Computed values

| compound | space group | functional | remark | result |
|---|---|---|---|---|
| MnNi2CuN | No. 123 | r²SCAN | not the ground state | volume of the conventional unit cell 53.96 Å³; number of atoms in the cell 5 |
| hcp Sc | P63/mmc | PW91 | - | volume of the conventional unit cell 48.80 Å³; number of atoms in the cell 2; volume per atom 24.40 Å³ |
| La6MgInC2 | No. 225 | r2SCAN+rVV10 | - | volume of the conventional unit cell 1162 Å³; number of formula units Z 4 |
| Hg3ZnSeTe3 | No. 160 | GGA-PBE | - | volume of the conventional unit cell (hexagonal axes, 24 atoms) 801.5 Å³ |
| Li2LaYS4 | I-4m2 | r2SCAN-L | - | volume of the conventional unit cell 351.4 Å³; number of atoms in the cell 16 |
| BaV(PO4)2 | No. 12 | r2SCAN+U | - | volume of the conventional unit cell (Z = 2) 325.2 Å³ |
| AcGaF6 | R-3m | GGA-PBEsol | - | volume of the conventional unit cell (hexagonal axes, Z = 3) 303.7 Å³ |
| Ag2GaTe3 | No. 44 | r2SCAN+rVV10 | - | volume of the conventional unit cell 360.7 Å³; number of formula units Z 2 |
| Ba3CaFe2Se9 | No. 156 | GGA-PBEsol | not the ground state | volume of the conventional unit cell (Z = 1) 399.9 Å³ |
| ScNbB4 | No. 191 | WC | - | volume of the conventional unit cell (Z = 1) 56.42 Å³; volume per atom 9.403 Å³ |
| InB3N4 | No. 156 | r²SCAN | - | volume of the conventional unit cell (8 atoms) 63.67 Å³; volume per atom 7.959 Å³ |
| La3Fe2P2N3 | I4/mmm | r²SCAN | - | volume of the conventional unit cell 307.6 Å³; number of atoms in the cell 20 |
| In2AlPAs2 | No. 8 | PET-MAD-S 1.6 (machine-learned potential) | - | volume of the conventional unit cell 306.1 Å³; number of formula units Z 2 |
| ErCCl | No. 12 | r²SCAN | - | volume of the conventional unit cell (12 atoms) 237.6 Å³ |
| dititanium nitride (Ti2N) | No. 164 | PET-OMat-S (machine-learned potential) | - | volume of the conventional unit cell (Z = 1) 37.52 Å³ |
| Sc2Mn3Fe | R-3m | HSE | doubtful | volume of the conventional unit cell (hexagonal axes, 18 atoms) 339.6 Å³ |